Task: estimate the hybrid DFT (HSE06) result for TiNi$_2$Al [Fm-3m].
Answer: calculated band gap E$_g$ 0.0 eV
When it is measured, the band gap is 0 eV (Heusler, a metal, no gap).

Task: estimate the DFT (r2SCAN) result for Pu2N2F [C2/m].
Answer: net spin moment 1.8 Bohr magnetons per atom

Q: What does WC give for ordered In$_{0.75}$Al$_{0.25}$P [P-4m2] (remark: doubtful: it includes the strain energy of another functional's geometry)?
A: The ΔH$_f$ is -0.3 eV/atom.

Task: estimate the DFT (r2SCAN) result for Na$_2$YAcF$_8$ [I-4m2].
Answer: conduction-band effective mass parallel to the ab plane 0.57 m₀ and electron effective mass along [001] 0.60 m₀

Task: estimate the r²SCAN+U result for TlHgUBr$_6$ [P-31c].
Answer: energy above the convex hull 130 meV per atom and mass density 4.88 g/cm³

Q: What does DFT (r2SCAN) give for ScNbSi$_2$O$_8$ [I-4m2]?
A: The bulk modulus B is 231 GPa.

Q: What does HSE06 + spin-orbit coupling give for free holes in CsPO$_3$ [Pnma] (remark: The holes are so heavy that they may hop rather than move in bands, which the calculation assumes)?
A: The thermopower at 900 K for a doping level of 1e+18 cm⁻³ is 840 μV K⁻¹, the thermopower at 900 K for a doping level of 1e+19 cm⁻³ is 642 μV K⁻¹, the thermopower at 900 K for a doping level of 1e+20 cm⁻³ is 444 μV K⁻¹ and the thermopower at 900 K for a doping level of 1e+21 cm⁻³ is 245 μV K⁻¹.

Q: What does TM give for InTiPt$_6$ [P4/mmm]?
A: The electronic DOS in a window of about ±0.2 eV centered on the Fermi energy is 0.542 states/eV per atom.

Q: What does r²SCAN+rVV10 give for amorphous Hf61Al26Zr13 oxynitride with 42% N (remark: a learned potential made the glass)?
A: The ρ is 8.024 g/cm³, the Young's modulus is 166.685 GPa, the mean number of nearest neighbours around a cation is 5.512, the mean nearest-neighbour bond distance is 2.077 Å and the ΔE$_{form}$ is -2.717 eV/atom.

Q: What does r²SCAN + spin-orbit coupling give for free holes in CaSn$_2$O$_5$ [P-1]?
A: The thermopower at 600 K for a doping level of 1e+18 cm⁻³ is 811 μV K⁻¹, the thermopower at 600 K for a doping level of 1e+19 cm⁻³ is 612 μV K⁻¹, the thermopower at 600 K for a doping level of 1e+20 cm⁻³ is 414 μV K⁻¹ and the thermopower at 600 K for a doping level of 1e+21 cm⁻³ is 217 μV K⁻¹.

Task: estimate the hybrid DFT (HSE06) result for CB electrons in Ho$_2$O$_2$(SO$_4$) [C2/c].
Answer: thermopower at 600 K for a doping level of 1e+18 cm⁻³ -604 μV K⁻¹, thermopower at 600 K for a doping level of 1e+19 cm⁻³ -407 μV K⁻¹, thermopower at 600 K for a doping level of 1e+20 cm⁻³ -218 μV K⁻¹ and thermopower at 600 K for a doping level of 1e+21 cm⁻³ -68 μV K⁻¹

Task: estimate the DFT (PBEsol) result for ScAgS$_2$ [P3m1].
Answer: directionally averaged hole effective mass (harmonic mean) 0.435 m₀, modulus of rigidity (Hill average) 21.68 GPa, Hill-averaged Young's modulus 59.64 GPa, elastic constant C$_{11}$ 115.0 GPa and elastic constant C$_{12}$ 53.79 GPa